First-principles data

Compound, Symmetry, Functional, Result
Ir2Sc7Te2, Imm2, r²SCAN, volume of the conventional unit cell 485.8 Å³; number of formula units Z 2
L12 Pt3Sc, Pm-3m, r²SCAN, volume of the conventional unit cell 63.22 Å³; number of formula units Z 1; volume per atom 15.81 Å³